First-principles data

Crystal; Symmetry; Theory; Result
GaAlNAs; Pmm2, orthorhombic; LDA; unit cell volume (4 atoms) 63.20 Å³
TlSiI3; R3c, rhombohedral; r²SCAN; "unit cell volume (hexagonal axes) 1263 Å³; number of atoms in the cell 30"
TlAg(CN)2; P4/mmm, tetragonal; r²SCAN; unit cell volume (6 atoms) 125.5 Å³
Cs4Sn4Br5Cl7; Pm, monoclinic; Hartree-Fock; "unit cell volume 835.3 Å³; number of formula units Z 1"
Mg-Y-Pd compound MgYPd; Pnma, orthorhombic; MS1; "unit cell volume 260.9 Å³; number of formula units Z 4"
thallium lutetium selenide (TlLuSe2); R-3m, rhombohedral; r²SCAN+rVV10; unit cell volume (hexagonal axes, 12 atoms) 328.8 Å³
zirconium tin oxide (ZrSnO4); Cmmm, orthorhombic; SevenNet-l3i5 (machine-learned potential); "unit cell volume 156.2 Å³; number of formula units Z 2"
Ga5PAs2Sb2; Imm2, orthorhombic; SevenNet-l3i5 (machine-learned potential); "unit cell volume 503.4 Å³; number of formula units Z 2"
Zr-Mo-Cd-Al compound Zr3MoCdAl2; Pmmm, orthorhombic; r²SCAN; "unit cell volume (Z = 2) 265.6 Å³; volume per atom 18.97 Å³"
Ca2NiPd3Ga4; P-4m2; r²SCAN; "unit cell volume 182.1 Å³; number of formula units Z 1"
magnesium zinc selenide (MgZnSe2); R3m, rhombohedral; GGA-PBEsol; "unit cell volume (hexagonal axes) 290.4 Å³; number of atoms in the cell 12"
Hf-Mo-Mn compound Hf2MoMn3; P6_3/mmc, hexagonal; r²SCAN; "unit cell volume (12 atoms) 193.2 Å³; volume per atom 16.10 Å³"